Computed values

Q: What does r2SCAN+rVV10 give for CsPaP2 (R-3m, No. 166)?
A: The hull distance is 0.0 meV atom⁻¹, the cohesive energy of the solid is 4.71 eV atom⁻¹, the ρ_calc is 5.78 g/cm³ and the formation energy with SOC is -1.042 eV atom⁻¹.

Task: estimate the r2SCAN+rVV10 result for Rb2PbS2 (P2_1/c, No. 14).
Answer: hull distance 10 meV atom⁻¹, cohesive energy of the solid 3.23 eV atom⁻¹, ρ_calc 4.25 g/cm³ and formation energy with SOC -1.023 eV atom⁻¹

Q: What does r2SCAN+rVV10 give for Ba3AlP3 (P2_1/c, No. 14)?
A: The hull distance is 0.0 meV atom⁻¹, the cohesive energy of the solid is 4.26 eV atom⁻¹ and the ρ_calc is 4.16 g/cm³.

Q: What does r2SCAN+U give for RbYMnWO6 (P2_1, No. 4)?
A: The hull distance is 27 meV atom⁻¹ and the ρ_calc is 5.97 g/cm³.

Task: estimate the r2SCAN+rVV10 result for ScInS3 (Cmc2_1, No. 36).
Answer: hull distance 52 meV atom⁻¹, cohesive energy of the solid 4.66 eV atom⁻¹ and ρ_calc 3.65 g/cm³

Task: estimate the r2SCAN+rVV10 result for C12H8CdI2N2 (C2/c, No. 15).
Answer: hull distance 177 meV atom⁻¹, cohesive energy of the solid 5.08 eV atom⁻¹, ρ_calc 2.73 g/cm³ and formation energy with SOC -0.079 eV atom⁻¹

Q: What does r2SCAN+rVV10 give for RbMg4Sb2As (P4/mmm, No. 123)?
A: The hull distance is 31 meV atom⁻¹, the cohesive energy of the solid is 2.76 eV atom⁻¹, the ρ_calc is 3.62 g/cm³ and the formation energy with SOC is -0.664 eV atom⁻¹.

Task: estimate the r2SCAN+U result for Tl2Np2O7 (C2/m, No. 12).
Answer: hull distance 28 meV atom⁻¹ and ρ_calc 8.48 g/cm³

Task: estimate the r2SCAN+rVV10 result for C28H28CoN2O6 (P-1).
Answer: hull distance 172 meV atom⁻¹, cohesive energy of the solid 5.03 eV atom⁻¹ and ρ_calc 1.59 g/cm³

Task: estimate the r2SCAN+rVV10 result for AcPdBr (P-3m1, No. 164).
Answer: hull distance 68 meV atom⁻¹, cohesive energy of the solid 4.71 eV atom⁻¹, ρ_calc 7.26 g/cm³ and formation energy with SOC -1.454 eV atom⁻¹

Q: What does r2SCAN+U give for KV4(P4O13)(PO4)(P2O7) (P-1, No. 2)?
A: The hull distance is 0.0 meV atom⁻¹ and the ρ_calc is 3.17 g/cm³.

Task: estimate the r2SCAN result for Cu10Mn2Fe3Sn5S20 (I222, No. 23).
Answer: hull distance 16 meV atom⁻¹, cohesive energy of the solid 3.90 eV atom⁻¹, ρ_calc 4.47 g/cm³ and formation energy with SOC -0.525 eV atom⁻¹
In the lab, Cu2Mn0.4Fe0.6SnS4 (alloy, tetragonal, I-42m) shows a density of 4.422 g/cm³ (polycrystal, calculated from X-ray cell).

Task: estimate the r2SCAN+rVV10 result for Al2Te5 (I4/m, No. 87).
Answer: hull distance 0.0 meV atom⁻¹, cohesive energy of the solid 3.24 eV atom⁻¹, ρ_calc 5.16 g/cm³ and formation energy with SOC -0.377 eV atom⁻¹

Task: estimate the r2SCAN result for LiBiF4 (I4_1/a, No. 88).
Answer: hull distance 0.0 meV atom⁻¹, cohesive energy of the solid 4.03 eV atom⁻¹, ρ_calc 6.22 g/cm³ and formation energy with SOC -2.695 eV atom⁻¹

Q: What does r2SCAN give for SrLa5F17 (P1, No. 1)?
A: The hull distance is 28 meV atom⁻¹, the cohesive energy of the solid is 6.03 eV atom⁻¹ and the ρ_calc is 5.59 g/cm³.

Task: estimate the r2SCAN result for Ca3Fe2N4 (Imm2).
Answer: hull distance 88 meV atom⁻¹, cohesive energy of the solid 4.58 eV atom⁻¹ and ρ_calc 3.27 g/cm³